{"formula": "Cu3PSe2S2", "sg": "Pmn21", "case": "Mg_Cu center, 2a site at x = 0, y = 0.17, z = 0, growth conditions giving the lowest defect formation energy", "xc": "r2SCAN with HSE06 band edges", "defect formation energy at the valence band maximum (q = +1) [eV]": 0.39}
{"formula": "In2Ta3Cl9", "sg": "C2/m", "case": "Se_Cl center, 4g site at (0, 0.27, 0), under growth conditions most favorable to the defect", "xc": "r2SCAN+rVV10 with HSE06 band edges", "remark": "further charges may be stable", "defect formation energy at the valence band maximum (q = -1) [eV]": 0.70}
{"formula": "Mg5ZnO6", "sg": "C2/m", "case": "V_O center, 8j site at (0.25, 0.17, 0.25), most favorable growth conditions for the defect", "xc": "r2SCAN with HSE06 band edges", "remark": "further charges may be stable", "defect formation energy at the valence band maximum (q = +2) [eV]": -2.48, "defect formation energy at the valence band maximum (q = +1) [eV]": 0.05, "defect formation energy at the valence band maximum (q = 0) [eV]": 3.27}
{"formula": "Lu3Al5O12", "sg": "Ia-3d", "case": "Zr on Lu's site, in the growth that favours it most", "xc": "r2SCAN with HSE06 band edges", "defect formation energy at the valence band maximum (q = +1) [eV]": -4.26, "defect formation energy at the valence band maximum (q = 0) [eV]": 0.78, "defect formation energy at the valence band maximum (q = -1) [eV]": 7.17}
{"formula": "Bi4V2O11", "sg": "P-1", "case": "Ni_V center, growth conditions giving the lowest defect formation energy", "xc": "r2SCAN with HSE06 band edges", "defect formation energy at the valence band maximum (q = +2) [eV]": 0.59, "defect formation energy at the valence band maximum (q = 0) [eV]": 2.29, "defect formation energy at the valence band maximum (q = -1) [eV]": 3.96, "defect formation energy at the valence band maximum (q = -2) [eV]": 4.91, "defect formation energy at the valence band maximum (q = -3) [eV]": 6.76}
{"formula": "PtSi3P2", "sg": "P1", "case": "V_P center, 1a site at x = 0.94, y = 0.56, z = 0.6, growth conditions giving the lowest defect formation energy", "xc": "r2SCAN with HSE06 band edges", "defect formation energy at the valence band maximum (q = +1) [eV]": 2.23, "defect formation energy at the valence band maximum (q = 0) [eV]": 2.55, "defect formation energy at the valence band maximum (q = -1) [eV]": 3.11}
{"formula": "rhombohedral BiAlO3", "case": "Pb_Bi center, growth conditions giving the lowest defect formation energy", "xc": "r2SCAN with HSE06 band edges", "remark": "further charges may be stable", "defect formation energy at the valence band maximum (q = 0) [eV]": 1.22, "defect formation energy at the valence band maximum (q = -1) [eV]": 2.37}
{"formula": "ordered Mg0.25Cd0.75O", "sg": "P-43m", "case": "Mg_Cd center, growth conditions giving the lowest defect formation energy", "xc": "r2SCAN with HSE06 band edges", "defect formation energy at the valence band maximum (q = +2) [eV]": 0.72}
{"formula": "AgCuHgGeS4", "sg": "I-4", "case": "Li_Hg center, growth conditions giving the lowest defect formation energy", "xc": "r2SCAN with HSE06 band edges", "defect formation energy at the valence band maximum (q = 0) [eV]": 0.87, "defect formation energy at the valence band maximum (q = -1) [eV]": 0.92}
{"formula": "PbTi2O6", "sg": "C2/m", "case": "V_Pb center, in equilibrium with the host's decomposition products", "xc": "r2SCAN with HSE06 band edges", "remark": "further charges may be stable", "defect formation energy at the valence band maximum (q = -2) [eV]": 7.48, "defect formation energy at the valence band maximum (q = -4) [eV]": 10.63}
{"formula": "wolframite-type GaTaO4", "sg": "P2/c", "case": "interstitial Ta, in the growth that favours it most", "xc": "r2SCAN with HSE06 band edges", "remark": "further charges may be stable", "defect formation energy at the valence band maximum (q = -1) [eV]": 10.75, "defect formation energy at the valence band maximum (q = -2) [eV]": 15.69, "defect formation energy at the valence band maximum (q = -3) [eV]": 20.86}
{"formula": "Ca2Mg(PO4)2·2H2O", "sg": "P-1", "case": "O vacancy, site 2i at 0.07 0.95 0.28, in the growth that favours it most", "xc": "r2SCAN with HSE06 band edges", "remark": "further charges may be stable", "defect formation energy at the valence band maximum (q = +2) [eV]": -3.32, "defect formation energy at the valence band maximum (q = 0) [eV]": 2.06}
{"formula": "CdZn3Se4", "sg": "P-4m2", "case": "Li on Cd's site, in the growth that favours it most", "xc": "r2SCAN+rVV10 with HSE06 band edges", "defect formation energy at the valence band maximum (q = +1) [eV]": 1.26, "defect formation energy at the valence band maximum (q = 0) [eV]": 0.89, "defect formation energy at the valence band maximum (q = -1) [eV]": 0.99}
{"formula": "ScSbTe3", "sg": "Pnma", "case": "Sc_Sb center, growth conditions giving the lowest defect formation energy", "xc": "r2SCAN+rVV10 with HSE06 band edges", "defect formation energy at the valence band maximum (q = 0) [eV]": 0.68}
{"formula": "RbAlSiO4", "sg": "Pna21", "case": "Al_Si center, growth conditions giving the lowest defect formation energy", "xc": "r2SCAN with HSE06 band edges", "remark": "further charges may be stable", "defect formation energy at the valence band maximum (q = 0) [eV]": 1.03, "defect formation energy at the valence band maximum (q = -1) [eV]": 3.41}
{"formula": "ordered ZnSe0.75S0.25", "sg": "R3m", "case": "H_i center, growth conditions giving the lowest defect formation energy", "xc": "r2SCAN with HSE06 band edges", "defect formation energy at the valence band maximum (q = +1) [eV]": 0.76, "defect formation energy at the valence band maximum (q = 0) [eV]": 2.91, "defect formation energy at the valence band maximum (q = -1) [eV]": 3.89}
{"formula": "Mg2TiO4", "sg": "P4122", "case": "Li_Mg center, 4c site (0.25, 0.25, 0.38), most favorable growth conditions for this defect", "xc": "r2SCAN with HSE06 band edges", "defect formation energy at the valence band maximum (q = 0) [eV]": 2.01, "defect formation energy at the valence band maximum (q = -1) [eV]": 3.08}
{"formula": "Ga2Se5", "sg": "C2/m", "case": "V_Ga center, growth conditions giving the lowest defect formation energy", "xc": "r2SCAN+rVV10 with HSE06 band edges", "remark": "By its imaginary polar vibration the perfect crystal would distort at 0 K, and these numbers are for the undistorted form", "defect formation energy at the valence band maximum (q = -3) [eV]": 3.14}
{"formula": "Sr2Sb2O2Se3", "sg": "C2/m", "case": "N on Se's site, site 4i at 0.37 0 0.3, in the growth that favours it most", "xc": "r2SCAN with HSE06 band edges", "remark": "By its imaginary polar vibration the perfect crystal would distort at 0 K, and these numbers are for the undistorted form", "defect formation energy at the valence band maximum (q = 0) [eV]": 2.85, "defect formation energy at the valence band maximum (q = -1) [eV]": 2.85}
{"formula": "Ga2GeSe", "sg": "I-42d", "case": "V_Se center, growth conditions giving the lowest defect formation energy", "xc": "r2SCAN with HSE06 band edges", "remark": "further charges may be stable", "defect formation energy at the valence band maximum (q = -4) [eV]": 7.06}
{"formula": "BaYCuSe3", "sg": "Cmcm", "case": "K_Ba center, growth conditions giving the lowest defect formation energy", "xc": "r2SCAN+rVV10 with HSE06 band edges", "defect formation energy at the valence band maximum (q = 0) [eV]": 0.47, "defect formation energy at the valence band maximum (q = -1) [eV]": 0.51}
{"formula": "Zn4V2O9", "sg": "P21", "case": "Cl_O center, 2a site at x = 0.01, y = 0.18, z = 0.08, growth conditions giving the lowest defect formation energy", "xc": "r2SCAN with HSE06 band edges", "remark": "further charges may be stable", "defect formation energy at the valence band maximum (q = +1) [eV]": -1.22, "defect formation energy at the valence band maximum (q = 0) [eV]": 1.63}
{"formula": "wurtzite AlN", "case": "Au_Al center, growth conditions giving the lowest defect formation energy", "xc": "r2SCAN with HSE06 band edges", "defect formation energy at the valence band maximum (q = -3) [eV]": 18.00, "defect formation energy at the valence band maximum (q = -4) [eV]": 23.80}
{"formula": "Li4GeO4", "sg": "Cmcm", "case": "Fe_Li center, 8g site at (0.15, 0.27, 0.25), under growth conditions most favorable to the defect", "xc": "r2SCAN with HSE06 band edges", "defect formation energy at the valence band maximum (q = +3) [eV]": -3.17, "defect formation energy at the valence band maximum (q = +2) [eV]": -4.03, "defect formation energy at the valence band maximum (q = +1) [eV]": -2.12, "defect formation energy at the valence band maximum (q = 0) [eV]": 2.37, "defect formation energy at the valence band maximum (q = -1) [eV]": 7.99, "defect formation energy at the valence band maximum (q = -2) [eV]": 13.93}
{"formula": "ZnSiAsP", "sg": "Cc", "case": "As_P center, growth conditions giving the lowest defect formation energy", "xc": "r2SCAN with HSE06 band edges", "defect formation energy at the valence band maximum (q = 0) [eV]": 0.06}
{"formula": "Ba3Sn2", "sg": "P43212", "case": "B_Sn center, growth conditions giving the lowest defect formation energy", "xc": "r2SCAN with HSE06 band edges", "defect formation energy at the valence band maximum (q = +3) [eV]": 3.43, "defect formation energy at the valence band maximum (q = +1) [eV]": 3.10, "defect formation energy at the valence band maximum (q = 0) [eV]": 3.44, "defect formation energy at the valence band maximum (q = -1) [eV]": 4.02}
{"formula": "Bi3AsTe6", "sg": "R3m", "case": "Bi vacancy, site 3a at 0 0 0.51, in the growth that favours it most", "xc": "r2SCAN+rVV10 with HSE06 band edges", "defect formation energy at the valence band maximum (q = +1) [eV]": 0.91, "defect formation energy at the valence band maximum (q = -3) [eV]": 1.39}
{"formula": "Ba2LaBiO6", "sg": "C2/m", "case": "N_O center, 8j site at (0.04, 0.26, 0.31), most favorable growth conditions for the defect", "xc": "r2SCAN with HSE06 band edges", "defect formation energy at the valence band maximum (q = +1) [eV]": 2.67, "defect formation energy at the valence band maximum (q = 0) [eV]": 4.32, "defect formation energy at the valence band maximum (q = -1) [eV]": 6.37}
{"formula": "CaCN2", "sg": "R-3m", "case": "Ca_i center, growth conditions giving the lowest defect formation energy", "xc": "r2SCAN with HSE06 band edges", "remark": "further charges may be stable", "defect formation energy at the valence band maximum (q = +2) [eV]": -2.70, "defect formation energy at the valence band maximum (q = +1) [eV]": -0.21, "defect formation energy at the valence band maximum (q = 0) [eV]": 2.82}
{"formula": "Ba4MgSi2N6", "sg": "Fddd", "case": "K_Ba center, 16g site at (0.12, 0.12, 0.47), under growth conditions most favorable to the defect", "xc": "r2SCAN with HSE06 band edges", "remark": "further charges may be stable", "defect formation energy at the valence band maximum (q = 0) [eV]": 1.77, "defect formation energy at the valence band maximum (q = -1) [eV]": 2.23}
{"formula": "Sr2InNbO6", "sg": "P21/c", "case": "F_O center, Wyckoff site 4e at 0.26, 0.73, 0.46, growth conditions giving the lowest defect formation energy", "xc": "r2SCAN with HSE06 band edges", "remark": "further charges may be stable", "defect formation energy at the valence band maximum (q = +1) [eV]": -2.55, "defect formation energy at the valence band maximum (q = 0) [eV]": 1.69, "defect formation energy at the valence band maximum (q = -1) [eV]": 7.20}
{"formula": "K2NiF4-type Ca2SiO4", "sg": "I4/mmm", "case": "Ca_i center, growth conditions giving the lowest defect formation energy", "xc": "r2SCAN with HSE06 band edges", "remark": "further charges may be stable", "defect formation energy at the valence band maximum (q = +2) [eV]": -0.34, "defect formation energy at the valence band maximum (q = +1) [eV]": 4.81, "defect formation energy at the valence band maximum (q = 0) [eV]": 10.45}